Calculated properties

LiNaO7Ti3 (No. 69) was studied in r2SCAN meta-GGA, where its absolute value of the nuclear quadrupole coupling constant of lithium equals 0.083 MHz and its highest pure quadrupole resonance frequency of lithium equals 0.045 MHz.

8H-zinc sulfide was studied in r2SCAN meta-GGA, where its Froehlich coupling parameter of the electron polaron equals 0.534, its polaron binding energy E_pol (electron) equals 23 meV, its electron polaron mass equals 0.22 m_0 and its effective longitudinal optical phonon frequency equals 42 meV.

Within r2SCAN+rVV10, Cl3CuGaI (No. 1) is found to have a Vzz(Cu) of 0.90 ×10²¹ V/m², a Cu quadrupolar asymmetry parameter ηQ of 0.89, an absolute value of the nuclear quadrupole coupling constant of copper of 4.81 MHz, a highest pure quadrupole resonance frequency of copper of 2.70 MHz, a Vzz(Ga) of -0.90 ×10²¹ V/m² and a Ga quadrupolar asymmetry parameter ηQ of 0.45.

Within r2SCAN meta-GGA, ZnAlON (Pmc21) is found to have a N 2p electron count per atom (filled states) of 4.8 and a centroid of the occupied N 2p PDOS (E_VBM = 0) of -2.97 eV.

Within HSE06 hybrid DFT, Sb2Se2Te (No. 166) is found to have a calculated smallest direct band-gap energy Eg,dir of 0.76 eV, a calculated band gap including spin-orbit coupling of 0.51 eV and a calculated minimum direct band gap with spin-orbit coupling of 0.51 eV.

Nb6C5 on a β-Ga2O3(-201) substrate was studied in r2SCAN meta-GGA, where its interfacial energy per unit area (γ_int) equals 0.12 J m-2.

KLuS2 (potassium lutetium sulfide) (No. 166) (at a temperature of 300 K) was studied in r2SCAN meta-GGA, where its third- to second-order force ratio F3/F2 in percent at classical thermal displacements equals 19, its 100 × τ_4ph⁻¹/τ_total⁻¹ for heat-carrying modes equals 8 and its 100 × κC/(κP + κC) equals 2.

GaRhV2 (No. 59) was studied in r2SCAN + SOC, where its magnetocrystalline anisotropy energy per unit volume equals 0.70 MJ/m³ and its MAE equals 0.12 meV per magnetic atom.